First-principles data

Q: What does DFT (r2SCAN) give for AlTi4N3 in P63/mmc?
A: The compliances at 0 K (S11 + S12) is 2.15 1/TPa, the compliances at 0 K (S13) is -0.60 1/TPa and the compliances at 0 K (S33) is 2.96 1/TPa.

Q: What does DFT (r2SCAN) give for chalcopyrite AgAlSe2 in I-42d?
A: The compliances at 0 K (S11 + S12) is 19.2 1/TPa, the compliances at 0 K (S13) is -14.2 1/TPa and the compliances at 0 K (S33) is 35.8 1/TPa.

Q: What does r²SCAN+U give for trirutile ferrous tantalate?
A: The compliances at 0 K (S11 + S12) is 3.27 1/TPa, the compliances at 0 K (S13) is -1.39 1/TPa and the compliances at 0 K (S33) is 4.01 1/TPa.